First-principles data

MoRu4Al3 (space group Cmmm, orthorhombic) (Cmmm site ordering, fraction of unlike pairs = 42%) was studied in DFT-PBEsol (remark: doubtful: it relaxed to a cell whose proportions differ from the given one's by over 8%), where its DOS within ~0.4 eV of EF equals 0.402 states/eV per atom and its E − E(I4/mmm ordering) equals -2.153 meV per atom. Within r²SCAN with spin–orbit coupling, holes in Na3VO3S (space group R3c) (remark: The holes are so heavy that they may hop rather than move in bands, which the calculation assumes) is found to have a Seebeck coefficient at 300 K and a carrier concentration of 1e+18 cm⁻³ of 772 μV/K, a Seebeck coefficient at 300 K and a carrier concentration of 1e+19 cm⁻³ of 574 μV/K, a Seebeck coefficient at 300 K and a carrier concentration of 1e+20 cm⁻³ of 377 μV/K and a Seebeck coefficient at 300 K and a carrier concentration of 1e+21 cm⁻³ of 187 μV/K. Within optPBE-vdW, BaRhAsO6 (space group P312, trigonal) (remark: without LO-TO splitting) is found to have a top zone-centre optical mode of 654 cm⁻¹. Within DFT-r2SCAN, Ba5Ru2O10 (space group P63/mmc) is found to have a crystallographic density Dx of 6.31 g/cc, an energy relative to competing phases of 9 meV per atom and a cohesive energy of 5.36 eV atom⁻¹. Within r²SCAN+U, Mg2NbMoO6 (space group R3, rhombohedral) (temperature: 600 K) is found to have an a-axis lattice thermal conductivity of 4.2 W/mK, a lattice thermal conductivity along [010] of 4.2 W/mK and a lattice thermal conductivity along [001] of 4.5 W/mK. Sr2MgRh4Bi3 (space group P-4m2, tetragonal) was studied in DFT-r2SCAN, where its rigidity modulus equals 24.5 GPa, its tensile modulus equals 67.3 GPa, its Poisson's ratio equals 0.37, its crystallographic density Dx equals 8.95 g/cc, its bulk modulus (K) equals 85.3 GPa and its universal anisotropic index equals 0.41. Within DFT-r2SCAN, Co3Si on an a-HfSiO4 substrate (remark: a learned potential made the glass) is found to have a vacuum WF of the gate electrode with the dielectric removed of 4.397 eV and a work per unit area to separate the interface without relaxation of 0.879 J/m^2. Within optB88-vdW, C18H12AgS12 (space group P-1, triclinic) is found to have a theoretical band gap Eg of 0.00 eV. Within r²SCAN+rVV10, YInO3(10-10) [P6_3cm] on CdSe(100) [F-43m] is found to have a work of interfacial separation of 1.12 J/m^2, a shortest nearest-neighbour distance across the interface of 2.17 angstrom and an interface dipole potential of -0.796 eV. CoSb3(110) [Im-3] on GaN(110) [F-43m] was studied in r²SCAN+rVV10, where its shortest nearest-neighbour distance across the interface equals 1.92 angstrom. Within r²SCAN+D4, GeSeS (space group P2_1/c, monoclinic) is found to have a compression modulus of 16 GPa. Within DFT-r2SCAN, LaMnAl4 (space group Pmma) is found to have a maximum integrated spin magnetization within an atomic sphere of 2.42 μB. Within r²SCAN+rVV10, Ga2BiAs (space group R3m, rhombohedral) is found to have an EFG Vzz (Bi) of 11.1 ×10²¹ V/m², a η of the EFG at Bi of 0.00, a magnitude of CQ(Bi) of 113 MHz, a highest-frequency Bi NQR line of 18.8 MHz, an EFG Vzz (As) of -4.35 ×10²¹ V/m² and a η of the EFG at As of 0.00. Ba2Ni3F10 (space group C2/m, monoclinic) was studied in r²SCAN+U, where its C11 equals 151 GPa, its C12 equals 61.4 GPa, its C13 equals 55.2 GPa, its C22 equals 127 GPa, its C23 equals 61.1 GPa and its C33 equals 107 GPa. Within r²SCAN+rVV10 and r²SCAN, Cd4Te3S (space group Pmm2, orthorhombic) is found to have a vibrational frequency with the highest IR intensity of 259 cm⁻¹, a highest infrared intensity among the vibrational modes of 249 km/mol, an IR intensity summed over all modes of 1480 km/mol and a maximum polar-mode LO frequency ωLO of 274 cm⁻¹. Sc2NiIrIn4 (space group Amm2) was studied in DFT-r2SCAN (remark: metallic, and in good metals electrons carry most of the heat), where its Pugh's ratio B/G equals 3.10, its vl equals 4.21 km s⁻¹, its shear wave velocity equals 2.00 km s⁻¹, its vm equals 2.25 km s⁻¹, its Debye characteristic temperature equals 248 K and its amorphous limit of the lattice thermal conductivity equals 0.63 W/mK. Within DFT-r2SCAN, a Mn9Ga7(101) slab (space group P4mm, tetragonal) is found to have a surface energy per unit area of 1.20 J/m^2. Li5CrI8 (space group Cmmm, orthorhombic) was studied in r²SCAN+U+rVV10, where its C11 equals 32.7 GPa, its C12 equals 11.9 GPa, its C13 equals 9.5 GPa, its C22 equals 36.3 GPa, its C23 equals 11.2 GPa and its C33 equals 40.2 GPa. Within PBEsol, with HSE06's band energies, ordered BeTe0.5S0.5 (space group I-42d, tetragonal) is found to have a hole momentum relaxation time of 94 fs, a μh along c (tetragonal, trigonal or hexagonal) of 270 cm²/(V s), a μp along the axis of maximum hole mobility, from full matrix elements of 270 cm²/(V s), an abs(S) at nh = 10¹⁸ cm⁻³ (same model) of 400 μV/K, a hole DOS effective mass from the HSE06 band structure of 0.68 mₑ and an in-plane (basal) mobility of electrons in a uniaxial crystal of 650 cm²/(V s). Within r²SCAN with spin–orbit coupling, CeCo4B4 (space group P4_2/nmc, tetragonal) is found to have an orbital moment per Co atom (M ∥ c) of 0.025 μB and an orbital moment of Co for a-axis magnetisation of 0.028 μB. BiTa7O19 (space group P6_322, hexagonal) was studied in r²SCAN shifted to the HSE06 gap, where its long-wavelength index of refraction equals 2.24, its high-frequency dielectric constant equals 5.00, its refractive index at a wavelength of 589 nm equals 2.31, its Δn(λ → ∞) equals 0.040, its Δn at 589 nm equals 0.047 and its constringence equals 24. K3Mg(CO3)(PO4) (space group Pmmn, orthorhombic) was studied in r²SCAN shifted to the HSE06 gap, where its long-wavelength index of refraction equals 1.56, its high-frequency dielectric constant equals 2.43, its refractive index at a wavelength of 589 nm equals 1.57, its Δn(λ → ∞) equals 0.068, its Δn at 589 nm equals 0.072 and its constringence equals 77. Within DFT-PBEsol, ordered Cs0.5Rb0.5SrAs (space group P4mm, tetragonal) is found to have a lowest optical phonon frequency at Γ (imaginary shown as negative) of 28.92 cm⁻¹. Within r²SCAN+rVV10, amorphous Al-Zr-O-N (cation ratio Al:Zr = 76:24, N/(N+O) = 0.4) (remark: a learned potential made the glass; this method failed its lab check; its conductivities tend to be low) is found to have an Allen-Feldman thermal conductivity at 300 K of 1.17 W/mK and a thermal diffusivity D at T = 300 K of 0.491 mm²/s. Mg6PdIn (space group P4/mmm, tetragonal) was studied in DFT-r2SCAN, where its compression modulus equals 54 GPa. La2Pd3Ge3 (space group Pmmn) was studied in DFT-r2SCAN, where its ħω_p equals 3.54 eV, its Fermi velocity vF (rms) equals 4.32 ×10⁵ m/s, its ρλ equals 18.2 ×10⁻¹⁶ Ω m², its smallest principal plasma frequency equals 2.63 eV, its ħω_p (max) equals 4.02 eV and its resistivity–mean free path product along the best axis equals 14.4 ×10⁻¹⁶ Ω m². Within r²SCAN+rVV10, GdGePO (space group R-3m, rhombohedral) is found to have a formation enthalpy of -1.84 eV atom⁻¹. Within DFT-r2SCAN, PdSn (space group P6_3/mmc, hexagonal) is found to have a L* value of 85, a CIE a* of -5, a color parameter b* of 6 and a CIE 1976 a,b chroma of 7. CrO2(110) [P4_2/mnm] on BP(110) [F-43m] was studied in r²SCAN+rVV10 (remark: this method failed a lab check: work of separation), where its work of interfacial separation equals 2.42 J/m^2. Within DFT-r2SCAN, CsAu3Si (space group C2/m, monoclinic) is found to have an ε2 at 3 eV excluding the intraband (Drude) term of 9.6 and an ε2 at 5 eV excluding the intraband (Drude) term of 4.6. Rh3InSnSe2 (space group R-3m, rhombohedral) was studied in DFT-r2SCAN, where its reflectivity at 450 nm equals 40 %, its reflectivity at 550 nm equals 43 %, its reflectivity at 633 nm equals 51 % and its reflectivity at 650 nm equals 53 %. Zr2Ga2Al (space group C2/m) was studied in DFT-r2SCAN, where its C46 equals -5.2 GPa.